compound	symmetry	functional	result
CaZrP	P4/nmm	DFT (PBEsol)	formation energy from the elements -1.00 eV per atom
Al2TeSe2	No. 109	Boltzmann equation in r2SCAN+rVV10	Wigner coherence term as a fraction of the total lattice thermal conductivity at 300 K (r2SCAN, Boltzmann transport) 2.07 %; ratio of κ_L in the most conductive direction to that in the least conductive at 300 K (Boltzmann transport, r²SCAN) 1.09; lattice contribution to the thermal conductivity along the least conducting axis at 300 K, calculated by solving the BTE with the r²SCAN functional 3.51 W m-1 K-1; average frequency-normalised phonon linewidth at 300 K (Boltzmann transport, r2SCAN) 1.08 %; average lattice thermal conductivity at 300 K (r2SCAN+rVV10) 3.61 W m-1 K-1